Simulation summary

* Sr3Ca5N4Se in Cm: HSE06 hybrid DFT unit cell volume (Z = 2) 635.6 Å³, volume per atom 24.45 Å³